Simulation summary

- cubic CaPt₄Ge₁₂ [Im3̄, No. 204]: r2SCAN spectral reflectance R(λ) at 450 nm 51 %, spectral reflectance R(λ) at 550 nm 45 %, spectral reflectance R(λ) at 633 nm 45 %, spectral reflectance R(λ) at 650 nm 48 %
- monoclinic YVOSe₂(001) surface [C2/m, No. 12], outermost layer a half-occupied layer of V, subsurface Se: r2SCAN azimuthally averaged tensile surface stress 1.3 N/m
- Y6Hf5N9 [R-3m]: r2SCAN enthalpy of formation -1.76 eV atom⁻¹
- tetragonal Nb₂MnPd₉ [P4/mmm, No. 123]: r2SCAN (remark: metallic, and in good metals electrons carry most of the heat) ratio of bulk modulus to shear modulus 2.23, speed of longitudinal sound waves 5.30 km/s, shear sound velocity 2.80 km/s, average sound velocity 3.13 km/s, Debye temperature (Θ_D) 377 K, minimum lattice thermal conductivity κ_min 0.99 W m⁻¹ K⁻¹
- triclinic C₂₆H₃₂N₄O₈Zn [P1̄, No. 2]: r2SCAN+rVV10 elastic stiffness constant C45 -2.2 GPa, elastic stiffness constant C46 5.2 GPa, elastic stiffness constant C56 -2.6 GPa
- tetragonal Be₂GeSiP₄ [I4̄, No. 82]: the Bethe-Salpeter equation for an X-ray absorption spectrum (on r2SCAN's bands) (remark: at one of Be's 2 sites) BSE absorption cross-section at the first Be K-edge peak 4.90 Mb
- SrIrIn [Pnma]: r2SCAN enthalpy of formation -0.45 eV atom⁻¹
- tetragonal Y₂MgMnC [P4/mmm, No. 123]: r2SCAN resistivity × MFP, worst axis 44.2 ×10⁻¹⁶ Ω m²
- YNi2Pt3 [P6/mmm]: r2SCAN CIE 1976 lightness 83, CIELAB a* 1, CIELAB b* 2, CIELAB chroma C* 2
- Re(0001) on a ZnO(101̄0) substrate: r2SCAN+rVV10 separation between the metal and substrate slabs 1.41 angstrom
- tetragonal Rb₂CuNiCl₆ [I4/mmm, No. 139]: r2SCAN+U shifted to the HSE06 gap zero-frequency electronic refractive index 1.96, electronic dielectric constant 3.86, index of refraction n for 589 nm light 2.16, long-wavelength refractive-index anisotropy 0.208, birefringence Δn at 589 nm 0.368, lowest photon energy with direct absorption coefficient α_dir ≥ 1 μm⁻¹ 2.63 eV
- CaNiRh2B [P4/mmm]: r2SCAN+SOC local orbital moment on Ni for spin quantisation along the c axis 0.031 μB
- triclinic Lu₃CuO₆ [P1̄, No. 2]: r2SCAN volume per atom 12.2 Å³ per atom
- monoclinic HfTaNiSi₂ [C2/m, No. 12]: r2SCAN volume per atom 14.7 Å³ per atom
- orthorhombic Sn₂O(100) surface [Ibam, No. 72]: r2SCAN surface formation energy 0.22 J/m2
- tetragonal Zr₂Rh₅AlB₂ [P4/mbm, No. 127]: r2SCAN Al NQCC (absolute value) 2.94 MHz, position of the highest-frequency peak in the aluminum NQR spectrum 0.882 MHz, EFG tensor eigenvalue V_zz for B -0.30 ×10²¹ V/m², η of the EFG at B 0.27, B NQCC (absolute value) 0.296 MHz, position of the highest-frequency peak in the boron NQR spectrum 0.150 MHz
- hexagonal ScAuSi [P6̄m2, No. 187]: r2SCAN absorption cross section per unit volume of a small sphere in water from 400 to 700 nm 12 μm²/μm³, absorption cross section per unit volume of a small sphere in water from 700 to 1350 nm 3.0 μm²/μm³
- monoclinic Eu(IO₃)₂ [C2/c, No. 15]: r2SCAN net magnetic moment μ 0.00 μ_B/atom
- tetragonal MgHfN₂ [I4₁/amd, No. 141]: HSE06+SOC undoped electrical conductivity over relaxation time at 900 K 0.00012 ×10¹⁸ per Ω m s
- MnNiSi [Pnma]: r2SCAN compression modulus 156 GPa
- tetragonal barium thioaluminate [P4/nbm, No. 125]: HSE06 enthalpy of formation -1.67 eV atom⁻¹
- C-type scandium(III) oxide, Si_Sc–V_O complex: r2SCAN (3+/2+) triple donor level above the valence band 2.90 eV, (2+/+) double donor level above the valence band 3.37 eV, (+/−) transition level above the valence band 3.95 eV, (−/3−) transition level above the valence band 4.41 eV
- trigonal Ba₃SrIr₂O₉ [P3̄m1, No. 164]: r2SCAN Ir-projected spin moment magnitude from a calculation with spin-orbit coupling 0.74 μB, O-projected spin moment magnitude from a calculation with spin-orbit coupling 0.14 μB, total m_s (with SOC) 3.64 μB per formula unit
- tetragonal CuAuSn(101) surface [I4/mmm, No. 139], outermost layer a half-occupied layer of Cu, subsurface Au: r2SCAN surface formation energy 0.92 J/m2
- orthorhombic ordered Ba₀.₅Sr₁.₅Sn [Pmc2₁, No. 26]: r2SCAN+SOC (remark: The undoped crystal's own electrons and holes change the coefficient by 10 μV/K or more up to 10¹⁹ per cm³ at 600 K and up to 10²⁰ at 900 K, and the second set's often at heavier doping and lower temperature too. Those values, of which some even have their sign reversed, hang on the gap, and on giving electrons and holes the same relaxation time. r2SCAN usually makes a gap too narrow) thermoelectric power of the undoped crystal at 300 K with density-of-states scattering -671 uV/K, thermoelectric power of the undoped crystal at 600 K with density-of-states scattering -369 uV/K, thermoelectric power of the undoped crystal at 900 K with density-of-states scattering -251 uV/K
- monoclinic Cu₂MgMn₄(PO₄)₆ [C2, No. 5]: r2SCAN+U magnetic moment on the copper atom -0.75 μB
- orthorhombic RbTl₂CuO₂ [Pnnm, No. 58]: r2SCAN+rVV10 electron mass parallel to the a-axis 0.24 m0, conduction-band effective mass along b 0.50 m0, electron effective mass along c 1.3 m0
- tetragonal Fe₃Co₃Ni(110) surface [I4mm, No. 107], 8.7 Å thick film: r2SCAN+rVV10 WF 4.48 eV
- Na2MoO2S2 [C2/c]: SevenNet-l3i5 (machine-learned potential) (remark: doubtful: it relaxed to a cell whose proportions differ from the given one's by over 8%) volume per atom 22.6 Å³ per atom
- FeUO4 [Pca21]: r2SCAN+U constant-volume specific heat capacity at 298 K 0.341 kJ/(kg K)
- rhombohedral IrCo₄Ni₂ [R3m, No. 160], -1% isotropic strain within the (0001) plane: r2SCAN DOS within ~0.2 eV of E_F 0.911 states/eV per atom, degree of spin polarisation around E_F -57.49 %, highest spin magnetic moment among all atomic sites 1.940 μB, E(ε) − E(0) 4.048 meV/atom, average in-plane normal stress (+ tensile, − compressive) -5.491 GPa
- orthorhombic CePu₃P₄ [Cmmm, No. 65]: r2SCAN volume per atom 23.9 Å³ per atom